First-principles data

hexagonal LaRhPt in P-6m2 by DFT (r2SCAN) => formation enthalpy -0.91 eV atom⁻¹
sinhalite (MgAlBO$_{4}$) by DFT (r2SCAN) => electron Fröhlich parameter α$_{e}$ 1.88, electron polaron binding energy E$_{p}$ 190 meV, effective mass of the electron polaron 0.67 mₑ, hole Fröhlich coupling constant 5.78, effective LO phonon energy ħω_LO 98 meV
Sn4GeTe4Se in R3m by r2SCAN+rVV10 => average QTAIM atomic volume of Sn 25.6 Å^3, average QTAIM atomic volume of Ge 21.1 Å^3, average QTAIM atomic volume of Te 36.7 Å^3, average QTAIM atomic volume of Se 29.7 Å^3
orthorhombic Sr$_{2}$AlSbSe$_{5}$ in Cmc2$_{1}$ by r2SCAN+rVV10 => density-of-states mass of conduction electrons 2.1 mₑ, effective conduction band density of states (300 K) 7.5e+19 cm⁻³, energy difference between the first and second conduction bands 0.00 eV, m$_{h}$* 0.67 mₑ, density of states effective mass of holes 1.2 mₑ, N$_{V}$ (300 K) 3.1e+19 cm⁻³
TaCrPd6 in P4/mmm by DFT (r2SCAN) => rigidity modulus 87.7 GPa, Young's modulus 228 GPa, negative ratio of transverse to axial strain 0.30, crystallographic density D$_{x}$ 12 g cm⁻³, bulk modulus under hydrostatic loading 187 GPa, universal anisotropy index A^U 0.40
Cs2Te2 in Pbam, Te vacancy, in the growth that favours it most by r2SCAN+rVV10 with HSE06 band edges => formation energy for E$_{F}$ in the middle of the band gap 0.63 eV
tetragonal triiron boride in I-42m by DFT (PBEsol) => computed band gap 0.00 eV
inverse spinel Zn2SnO4 in Imma, N on O's site, site 8i at 0.23 0.25 0.0 by r2SCAN with HSE06 band edges => zero-phonon transition energy for hole capture by the q = -1 defect 1.55 eV, relaxation energy for hole capture in charge state -1 0.57 eV, classical hole capture barrier (q = -1) 0.43 eV, PL band maximum ħω_max for radiative capture of a VBM hole in charge state -1 0.98 eV